DFT results

ZrCu$_{5}$Zn$_{7}$ in Imm2, No. 44 / r2SCAN meta-GGA / bulk modulus B$_{0}$: 127 GPa
CuZnSnO4 in Imma, at 300 K / r2SCAN meta-GGA / 50% thermal conductivity accumulation frequency at 100 nm grain size: 86 cm⁻¹ / 90% thermal conductivity accumulation frequency at 100 nm grain size: 249 cm⁻¹
Mg$_{7}$In in P$\bar{6}$m2, No. 187 / r2SCAN meta-GGA / elastic tensor component C$_{11}$: 73.3 GPa / elastic tensor component C$_{12}$: 30.0 GPa / elastic tensor component C$_{13}$: 23.5 GPa / elastic tensor component C$_{33}$: 77.4 GPa / elastic tensor component C$_{44}$: 18.2 GPa
pyrite-type PtSb$_{2}$ / PBE+D3 / bulk modulus B$_{0}$: 118 GPa
ordered AgGa$_{0.5}$Al$_{0.5}$Te$_{2}$ in I$\bar{4}$, No. 82, gallium monovacancy / r²SCAN+rVV10 with HSE06 band edges (remark: further charges may be stable) / charge-state transition level (-2/-3) referenced to the VBM: 1.13 eV / charge-state transition level (-2/-3) under the CBM: 0.51 eV
BaSrZnMoO$_{6}$ in F$\bar{4}$3m, No. 216 / vdW-DF-C09 / lowest zone-centre optic mode frequency (negative when imaginary): -73.55 cm⁻¹
Ca5Rh2Au2 in Cmce / r2SCAN meta-GGA / electronic density of states at the Fermi level N(E$_{F}$): 0.42 per eV per atom
Ni$_{8}$In$_{2}$Bi in P4/mmm, No. 123 / r2SCAN meta-GGA / density of states at the Fermi level with spin-orbit coupling: 0.64 per eV per atom